## rhombohedral zirconium niobium molybdenum phosphide ZrNbMoP₃ (R3, no. 146)
hybrid DFT (HSE06) results
enthalpy of formation: -1.1 eV per atom

## CoNiPt (Imm2)
DFT (r2SCAN) results
enthalpy of formation: -0.1 eV per atom

## alpha-quartz-type gallium arsenate (P3₁21, no. 152)
r²SCAN+rVV10 results
enthalpy of formation: -1.7 eV per atom
experiment: formation enthalpy = -240.6 kcal/mol (298 K)

## tetragonal Hf₅In₃ intermetallic (P4/mmm, no. 123)
DFT (r2SCAN) results
enthalpy of formation: -0.2 eV per atom

## C15H16O3S (Pc)
r²SCAN+rVV10 results
enthalpy of formation: -0.2 eV per atom

## TiPtNi2Ge2 (P4mm)
hybrid DFT (HSE06) results
enthalpy of formation: -0.5 eV per atom

## hexagonal scandium palladium hydride Sc₇Pd₃H₈ (P6₃mc, no. 186)
DFT (r2SCAN) results
enthalpy of formation: -0.6 eV per atom

## tetragonal Sr₂Eu₂SbAsO (I4mm, no. 107)
r²SCAN+rVV10 results
enthalpy of formation: -1.9 eV per atom